Simulation summary

DFT-HSE06 gives AuPClF3 (space group Pnma) a calculated minimum direct band gap of 4.56 eV, a calculated band-gap energy (incl. SOC) of 4.07 eV and a calculated Eg^dir (with SOC) of 4.30 eV. DFT-r2SCAN gives Mg2MoPt9 (space group P4/mmm) a modulus of rigidity (G) of 99.9 GPa, a Young's modulus (Y) of 262 GPa, a negative ratio of transverse to axial strain of 0.31, a density of 17.3 g/cm³, a bulk modulus B of 228 GPa and a universal anisotropy of 0.23. DFT-r2SCAN predicts that K6SrBi (space group P4/nmm) has a density of 1.65 g/cm³, an energy above the convex hull of competing phases of 32 meV per atom, a cohesion energy of 1.45 eV atom⁻¹ and a total DOS at the Fermi energy of 0.49 per eV per atom. PET-OMat-S+D3(BJ) (machine-learned potential) gives Sr3Mg2Ag2As4 (space group P-3m1) an incompressibility of 53 GPa. r2SCAN+D3(BJ) predicts that the neutral Ba vacancy in BaO8Cl2 (space group Fddd) (supercell size: 44 atoms) has a total spin magnetic moment of the cell of 2 μB and a maximum local spin moment of 0.118 μB. PET-OMat-S (machine-learned potential) gives ordered GeS0.25Te0.75 (space group C2/m) a heat of formation of -0.08 eV atom⁻¹. DFT-r2SCAN gives the N vacancy adjacent to N-site C in α-GaN a (+2/0) charge transition level above the VBM of 0.33 eV. DFT-r2SCAN predicts that Gd3O4 (space group P21/c) has a maximum atomic magnetic moment μ_max of 6.89 μB, a magnetisation μ0M of 0.17 T and an energy of the lowest non-ferromagnetic order relative to the ferromagnetic state of -30 meV per magnetic atom. SCAN predicts that Pd2InAl (space group Fm-3m) has a heat of formation of -0.72 eV atom⁻¹. DFT-r2SCAN gives HfRuGa (space group P-62m) an intensity reflection coefficient at 450 nm of 52 %, an intensity reflection coefficient at 550 nm of 49 %, an intensity reflection coefficient at 633 nm of 53 % and an intensity reflection coefficient at 650 nm of 53 %. r2SCAN+rVV10 predicts that PtSnSe4 (space group P2/m) has an averaged Pt self-IFC of 287 N/m, an averaged Sn self-IFC of 161 N/m and an averaged Se self-IFC of 132 N/m. r2SCAN+U gives MgTi3O6 (space group R-3) a density of 4.03 g/cm³ and an energy above the convex hull of competing phases of 79 meV per atom. DFT-r2SCAN gives BeSiAsP (space group Cc) a BTE-calculated LTC along the a axis at 300 K using r2SCAN of 74.58 W/(m K), a phonon thermal conductivity along b at 300 K from r²SCAN Boltzmann transport calculations of 74.69 W/(m K), a κL,c(300 K) from DFT (r2SCAN) + phonon BTE of 79.97 W/(m K), a thermal-conductivity-weighted median phonon mean free path at 300 K from r2SCAN BTE calculations of 559.5 nm, an isotopically pure average lattice thermal conductivity at 300 K (r2SCAN, BTE) of 76.70 W/(m K) and a Γ_4ph/Γ_total of heat-carrying phonons at 300 K (r2SCAN, BTE) of 5.0 %. DFT-HSE06 predicts that ordered MgAs1.75P0.25 (space group P1) has a MgP2–MgAs2 mixing energy (Pna21 endmembers as reference) of 7.357 meV per atom. r2SCAN+rVV10 predicts that KBa2SbO5 (space group Immm) has an effective mass of electrons of 0.45 mₑ. r2SCAN+SOC gives conduction-band electrons in L12 ScAl3 (remark: The undoped crystal's own electrons and holes change the coefficient by 10 μV/K or more up to 10²⁰ per cm³ at 300 K, up to 10²¹ at 600 K and up to 10²¹ at 900 K, and the second set's often at heavier doping and lower temperature too. Those values, of which some even have their sign reversed, hang on the overlap, and on giving electrons and holes the same relaxation time. r2SCAN can close a real gap. HSE06 gives these bands no gap) a thermopower at 600 K for a doping level of 1e+18 cm⁻³ of 2 uV/K, a thermopower at 600 K for a doping level of 1e+19 cm⁻³ of 2 uV/K, a thermopower at 600 K for a doping level of 1e+20 cm⁻³ of 2 uV/K and a thermopower at 600 K for a doping level of 1e+21 cm⁻³ of 2 uV/K. r2SCAN+U predicts that Cu3MnO4 (space group C2/m) has a density of 5.75 g/cm³ and an energy above the convex hull of competing phases of 13 meV per atom. DFT-r2SCAN gives the (100) surface of Mn3Ga (space group I4/mmm) a specific surface energy of 1.61 J/m². DFT-HSE06 gives Ge→Sb substitution at the NiGe(001)/Ge(001) junction interface (2D concentration of 1.03×10¹⁴ atoms per cm²) (remark: the Fermi level reaches a band edge; a coarse k-mesh; an idealized interface; the same calculation in r2SCAN failed its lab check) a ΔΦBn (doped − undoped) of -0.02 eV. DFT-r2SCAN predicts that Cu4Sn7S16 (space group R3m) has a ΔE_hull of 13 meV per atom, a cohesion energy of 3.63 eV atom⁻¹, a density of 4.64 g/cm³ and a formation energy E_f calculated with spin–orbit coupling (SOC) of -0.452 eV atom⁻¹. In the lab, Cu4Sn7S16 (trigonal, R-3m) shows a density of 4.697 g/cm³ (single crystal, calculated from X-ray cell). DFT-r2SCAN gives SrCaB2O5 (space group Pbca) an absolute value of eQV_zz/h at the calcium nucleus of 1.31 MHz and a highest nuclear quadrupole resonance frequency of calcium of 0.272 MHz. PBEsol+SOC gives CdIr2Sn2 (space group P-3m1) (+3% biaxial strain in (0001), no Poisson relaxation) a DOS within ~0.2 eV of EF of 0.550 states/eV per atom. r2SCAN+U gives Cs2Mn(SeO4)2·6H2O (space group P21/c) a nearest-neighbour bond length d(H–O) of 0.98 Å, a nearest-neighbour bond length d(Se–O) of 1.64 Å, a nearest-neighbour bond length d(Mn–O) of 2.15 Å and a nearest-neighbour bond length d(Cs–O) of 3.07 Å. DFT-r2SCAN gives PrCrGe3 (space group P63/mmc) (remark: metallic, and in good metals electrons carry most of the heat) a Pugh's ratio B/G of 1.55, a speed of sound (longitudinal) of 4.65 km/s, a transverse speed of sound of 2.74 km/s, a mean sound velocity vm of 3.04 km/s, a Debye temperature of 336 K and a κph,min of 0.78 W/(m K).